Simulation summary

At the r2SCAN+rVV10 level, 1T-HfSe2 (at 300 K) shows a phononic part of the thermal conductivity for heat flow along the crystallographic a axis of 12 W m-1 K-1, a κ_lat (b axis) of 12 W m-1 K-1 and a κ_ph ∥ c of 2.2 W m-1 K-1.
At the DFT (r2SCAN) level, the (211) face of chalcopyrite MgSnAs2 shows a surface energy per unit area of 0.74 J/m².
At the DFT (r2SCAN) level, V5Fe3 [P4/mmm] shows a number of electrons in occupied 3d states per V atom of 4.0, a band center ε_3d − E_F of occupied V states of -2.00 eV, a number of electrons in occupied 3d states per Fe atom of 6.7 and a band center ε_3d − E_F of occupied Fe states of -2.97 eV.
At the DFT (r2SCAN) level, YNbGa [P4/nmm] shows a number of electrons in occupied 4d states per Y atom of 1.9, a band center ε_4d − E_F of occupied Y states of -1.68 eV, a number of electrons in occupied 4d states per Nb atom of 4.2, a band center ε_4d − E_F of occupied Nb states of -1.50 eV, a number of electrons in occupied 4s states per Ga atom of 1.1 and a band center ε_4s − E_F of occupied Ga states of -6.41 eV.
According to hybrid DFT (HSE06), Ag vacancy in AgZn2GaSe4 [I-42m] (remark: further charges may be stable) has a (+1/−1) defect level above the top of the valence band of 0.13 eV and a (+1/−1) defect level below the bottom of the conduction band of 1.70 eV.
According to DFT (r2SCAN), LaAg [Cmcm] has a plasma frequency ω_p of 3.33 eV, an rms electron group velocity at E_F of 3.62 ×10⁵ m/s, a ρ·λ of 17.5 ×10⁻¹⁶ Ω m², a minimum plasma frequency of 3.23 eV, a maximum plasma energy ħω_p of 3.47 eV and a ρ × λ (best axis) of 17.0 ×10⁻¹⁶ Ω m².
At the hybrid DFT (HSE06) level, Mg3Cu2Tl [P4/mmm] shows a volume of 18.5 A^3/atom.
According to DFT (r2SCAN), Sr2AlRuO6 [Fm-3m] (at 300 K) has a percentage ratio of third-order to harmonic forces under classical thermal sampling of 15, a percentage share of four-phonon interactions in the scattering of heat-conducting phonons of 18 and a wave-like tunneling share of κ_L in percent of 8.